According to r2SCAN+rVV10, rock-salt LaBi(100)/monazite NdPO4(001) has a shortest film–substrate distance of 2.51 Å and an interface dipole of 0.05 eV. At the r2SCAN+rVV10 level, tetragonal TiAl3(101)/orthorhombic ZnSiN2(010), fit 2 shows a shortest film–substrate distance of 1.89 Å and an interface dipole of 0.0427 eV. At the r2SCAN+rVV10 level, D022 NbGa3(112)/rhombohedral GeSb2Te4(0001) shows a shortest film–substrate distance of 2.83 Å. At the r2SCAN+rVV10 level, tetragonal InGaSb2(112) [zincblende (110)]/orthorhombic Sr2In2O5(100) shows a shortest film–substrate distance of 1.80 Å and an interface dipole of -0.38 eV. According to r2SCAN+rVV10, fcc Pt(110)/monoclinic ZnV2O6(001) has a shortest film–substrate distance of 2.02 Å and an interface dipole of 0.302 eV. At the r2SCAN+rVV10 level, antiperovskite Ti3AlN(110)/cubic CuBr(110) shows a shortest film–substrate distance of 2.55 Å and an interface dipole of -0.21 eV. According to r2SCAN+rVV10, hexagonal LiPd(10-10)/tetragonal TiAl3(001), fit 4 has a shortest film–substrate distance of 2.44 Å. At the r2SCAN+rVV10 level, bcc W(110)/double perovskite Ca3WO6(010) shows a shortest film–substrate distance of 2.07 Å and an interface dipole of 1.69 eV. At the r2SCAN+rVV10 level, P213 PdGa(100) on Fd-3m Lu2Ti2O7(100) shows a shortest film–substrate distance of 1.85 Å and an interface dipole of 0.32 eV. According to r2SCAN+rVV10, tetragonal PdHg(110)/monoclinic SrBi2O4(100) has a shortest film–substrate distance of 2.68 Å and an interface dipole of 1.27 eV. According to r2SCAN+rVV10, Pnma Pt3Ge2(100) on C2/c SrSiO3(11-1) has a shortest film–substrate distance of 1.90 Å and an interface dipole of 1.28 eV. At the r2SCAN+rVV10 level, Pm-3m ZrIr3(111) on P-3m1 HfS2(0001) shows a shortest film–substrate distance of 2.30 Å and an interface dipole of -0.37 eV. At the r2SCAN+rVV10 level, R-3c Ni3C(01-12) on P-3m1 Ag2BaS2(0001) shows a shortest film–substrate distance of 2.27 Å and an interface dipole of 0.934 eV. According to r2SCAN+rVV10, rhombohedral PtTe(0001)/tetragonal Si3Ge(210) [diamond structure (310)] has a shortest film–substrate distance of 2.54 Å and an interface dipole of 0.15 eV. According to r2SCAN+rVV10, CsCl-type HoHg(110)/tetragonal CuAlS2(110) has a shortest film–substrate distance of 2.72 Å and an interface dipole of -0.72 eV. According to r2SCAN+rVV10, P-6m2 WC(10-10) on Pnma SrHfO3(010) has a shortest film–substrate distance of 2.26 Å and an interface dipole of 1.34 eV. According to r2SCAN+rVV10, rhombohedral PdCoO2(01-12)/hexagonal GaN(0001)A has a shortest film–substrate distance of 1.94 Å and an interface dipole of -0.454 eV. At the r2SCAN+rVV10 level, cubic ScPt3(111)/hexagonal perovskite Ba5Ta4O15(0001) shows a shortest film–substrate distance of 2.15 Å and an interface dipole of 3.07 eV. According to r2SCAN+rVV10, cubic Si(111)/fergusonite GdNbO4(22-1) has a shortest film–substrate distance of 1.70 Å. At the r2SCAN+rVV10 level, fcc Au(100)/tetragonal SnO(001) shows a shortest film–substrate distance of 2.58 Å and an interface dipole of 1.23 eV. According to r2SCAN+rVV10, rock-salt NdS(100)/hexagonal CuI(10-10) has a shortest film–substrate distance of 2.18 Å and an interface dipole of -1.29 eV. At the r2SCAN+rVV10 level, cubic TmMg(100)/half-Heusler NbFeSb(100) shows a shortest film–substrate distance of 2.35 Å and an interface dipole of -0.525 eV. At the r2SCAN+rVV10 level, Pnma Cr3C2(001) on Fd-3m Si(100) shows a shortest film–substrate distance of 1.93 Å and an interface dipole of 0.152 eV. According to r2SCAN+rVV10, hexagonal WN(10-10)/monoclinic BiS2(10-1) has a shortest film–substrate distance of 2.33 Å and an interface dipole of 0.18 eV.